With r2SCAN, we obtain for Cd4SiGeSe8 (space group Amm2) a mean distance from Si to its 4 nearest neighbours of 2.283 Å.